| Formula | Symmetry | Method | Remark | Result |
|---|---|---|---|---|
| Cr2NiCu | P4/mmm | EV93 | - | total moment μ_tot 0.00 μB per formula unit |
| rhombohedral zirconium gold carbide (Zr4Au2C3) | No. 166 | r²SCAN | - | magnetic moment 0.00 μB/formula unit |
| orthorhombic titanium palladium phosphide (TiPdP) | No. 62 | r²SCAN | the magnetic order is undecided | net moment per formula unit 0.8 μB |
| tetragonal palladium sulfide (Pd4S) | No. 114 | r2SCAN+rVV10 | - | total moment μ_tot 0.00 μB per formula unit |
| orthorhombic K2NbOBr5 | No. 44 | r2SCAN+rVV10 | - | magnetic moment 0.00 μB/formula unit |
| orthorhombic RuNF2 | No. 20 | r²SCAN | - | M_tot per f.u. 0.00 Bohr magnetons |
| Y4PtSe3 | I4/mmm | optB86b-vdW | - | magnetic moment per formula unit 0.00 μB |
| B2 LuRh | - | r²SCAN | - | net moment 0.00 μB/formula unit |
| monoclinic lithium iron chromium oxide (Li2FeCrO4) | No. 12 | HSE | the magnetic order is undecided | total magnetic moment 2.0 μB/formula unit |
| SrMnCrThO6 | P-1 | r2SCAN+U | - | magnetic moment 0.00 μB/formula unit |
| PrSiI | P-3m1 | rev-vdW-DF2 | 4f moments left out | magnetic moment 0.00 μB per formula unit |
| K3ScBr6 | P21/c | r2SCAN+rVV10 | - | net magnetic moment 0.00 μB per formula unit |
| Ti2Pt2In | P42/mnm | r²SCAN | - | total spin moment 0.00 μB per formula unit |
| rhombohedral strontium zirconium nitride (SrZrN2) | No. 166 | HSEsol | - | magnetic moment 0.00 μB per formula unit |
| michenerite (BiPdTe) | - | r²SCAN | - | magnetic moment per formula unit 0.00 μB |
| triclinic LaSi3As5 | No. 2 | r2SCAN+rVV10 | - | magnetic moment 0.00 μB/formula unit |
| MnGaIn | Amm2 | GGA-PBEsol | another spin order may be lower | total spin moment 1.69 μB per formula unit |
| rhombohedral strontium titanium hydride (SrTi2H6) | No. 166 | r2SCAN+rVV10 | - | total moment μ_tot 0.16 μB per formula unit |
| tetragonal zinc beryllium oxide (ZnBe31O32) | No. 119 | r²SCAN | - | magnetic moment 0.00 μB/formula unit |
| orthorhombic intermetallic Y11Co4Zn9 | No. 65 | r²SCAN | - | magnetic moment 1.49 μB/formula unit |
| tetragonal intermetallic V2Ir3Cu3 | No. 115 | GGA-PBEsol | another spin order may be lower | magnetic moment 1.45 μB/formula unit |
| tetragonal CuIn3Sb2Te2 | No. 115 | HSE | - | magnetic moment per formula unit 0.00 μB |
| Mg6Pd | Cmcm | r²SCAN | - | magnetic moment 0.00 μB per formula unit |
| Fe3Pt2Ni7 | Pmmm | rSCAN | another spin order may be lower | total magnetic moment 15.74 μB per formula unit |
| Cu3ZnAlSnO6 | C2 | r²SCAN | - | magnetic moment per formula unit 0.00 μB |
| rhombohedral manganese vanadium oxide (MnVO3) | No. 148 | r2SCAN+rVV10 | - | total magnetic moment 0.00 μB/formula unit |
| AgP2O6 | Cmcm | r²SCAN | - | net magnetic moment 0.00 μB per formula unit |
| rhombohedral Y6TeO12 | No. 148 | HSE | - | total spin moment 0.00 μB per formula unit |
| monoclinic strontium ruthenium oxide (SrRu3O9) | No. 12 | r²SCAN | - | net moment 0.02 μB/formula unit |
| Ba3AsI3 | Pm-3m | r2SCAN+rVV10 | - | net magnetic moment 0.00 μB per formula unit |
| Zr2SnC MAX phase | P63/mmc | r²SCAN | - | total spin moment per formula unit 0.00 μB |
| LiZrCoSi | P-43m | HSE03 | another spin order may be lower | total magnetic moment 1.0 μB/formula unit |